First-principles data

Formula; Space group; System; Theory; Result
PS₂ScSe₂; P1̄, #2; at a temperature of 300 K; r2SCAN+rVV10; "median speed (heat carriers along the worst direction) 1.1 km/s; median lifetime (heat carriers along the worst direction) 19 ps"
LaMoO4; Cmcm; at 300 K; r2SCAN+U; "median speed (heat carriers along the best direction) 2.6 km/s; median lifetime (heat carriers along the best direction) 5.5 ps"
CrCuS₄Zr; Cm, #8; at a temperature of 300 K; DFT-r2SCAN; "median speed (heat carriers along the worst direction) 2.0 km/s; median lifetime (heat carriers along the worst direction) 32 ps"
Bi₂BrO₄Sm; P4/mmm, #123; at a temperature of 300 K; DFT-r2SCAN; "median speed (heat carriers along the worst direction) 1.6 km/s; median lifetime (heat carriers along the worst direction) 57 ps"